AgCd2InS4 (No. 121), electrons in the conduction band by PBEsol on HSE06 bands -> DOS effective mass including valley degeneracy at 300 K 0.17 m_e, effective density of states N_eff at 300 K 0.17 ×10¹⁹ per cm³, S (model, 1e18 cm⁻³, 300 K) -230 μV K⁻¹, modeled (S²σ)_max at 300 K 5.0 μW/(cm K²), high-frequency dielectric constant ε_∞ 5.80, static dielectric constant 9.2
hexagonal GaS, p-type carriers by PBEsol on HSE06 bands -> DOS effective mass including valley degeneracy at 300 K 1.1 m_e, effective density of states N_eff at 300 K 3.1 ×10¹⁹ per cm³, S (model, 1e18 cm⁻³, 300 K) 450 μV K⁻¹, modeled (S²σ)_max at 300 K 7.2 μW/(cm K²), high-frequency dielectric constant ε_∞ 5.90, static dielectric constant 8.1
ordered In0.875Al0.125P (No. 216), p-type carriers by PBEsol on HSE06 bands with spin–orbit coupling -> DOS effective mass including valley degeneracy at 300 K 1.0 m_e, effective density of states N_eff at 300 K 2.6 ×10¹⁹ per cm³, S (model, 1e18 cm⁻³, 300 K) 460 μV K⁻¹, modeled (S²σ)_max at 300 K 21 μW/(cm K²), high-frequency dielectric constant ε_∞ 9.00, static dielectric constant 11.8